First-principles data

Calculations on R-3m Cs2O(10-14)/P-4m2 Ga2AsP(112) [zincblende (110)] with r2SCAN+rVV10 with HSE06 band edges yield a valence band offset ΔEv (positive if lower in Ga2AsP) of 0.404 eV and a conduction band offset ΔEc (positive if lower in Ga2AsP) of 0.912 eV. With r2SCAN, we obtain for Co3S8 (R-3, no. 148) a density of electronic states at εF of 0.18 per eV per atom. Calculations on Y2Rh3Ir2B4 (Fmmm, no. 69) with r2SCAN yield a worst-axis ρ0λ of 31.4 ×10⁻¹⁶ Ω m². With r2SCAN+rVV10, we obtain for CsEuSiS4 (P212121) an on-site magnetic moment m_Eu of 6.34 μB. With r2SCAN, we obtain for HfTa2SiC4 (P3m1, no. 156) a compression modulus of 191 GPa. Calculations on 1L-CaI2/1L-SnS2 with r2SCAN+rVV10 with HSE06 band edges (remark: this method failed a lab check: barrier for holes) yield a valence band offset ΔEv (positive if lower in CaI2) of -0.301 eV. Calculations on BaSrSnO4 (Cmcm) with r2SCAN yield a dω_max/dP of 10.4 cm-1/GPa, a γi of the highest-frequency mode of 1.63, a minimum Grüneisen coefficient of vibrational modes with wavenumbers of at least 50 cm-1 of 0.23 and a bulk modulus of 117 GPa. Calculations on Y7Pt5In6Ge3 (P-6, no. 174) with r2SCAN yield an E_form of -1.0 eV per atom. With r2SCAN+U, we obtain for Zn4FeScO7 (P63/mmc, no. 194) a theoretical direct band gap of 2.13 eV. With r2SCAN with spin–orbit coupling, we obtain for Ba4Sn2O (P21/m, no. 11) (remark: The undoped crystal's own electrons and holes change the coefficient by 10 μV/K or more up to 10²⁰ per cm³ at 300 K, up to 10²⁰ at 600 K and up to 10²⁰ at 900 K, and the second set's often at heavier doping and lower temperature too. Those values, of which some even have their sign reversed, hang on the overlap, and on giving electrons and holes the same relaxation time. r2SCAN can close a real gap. HSE06 gives these bands no gap) a thermopower of the undoped material at 300 K assuming DOS-proportional scattering of 29 μV K⁻¹, a thermopower of the undoped material at 600 K assuming DOS-proportional scattering of 48 μV K⁻¹ and a thermopower of the undoped material at 900 K assuming DOS-proportional scattering of 43 μV K⁻¹. Calculations on HgBeSe2 (I-42d, no. 122) with r2SCAN yield a mean linear expansion coefficient α at 1000 K of 10.3 ×10⁻⁶ K⁻¹ and a mean linear expansion coefficient α at 1300 K of 10.3 ×10⁻⁶ K⁻¹. Calculations on Ta2VSe2S4 (R3m, no. 160) with PBEsol yield an electrical resistivity at 300 K of 180 uOhm cm.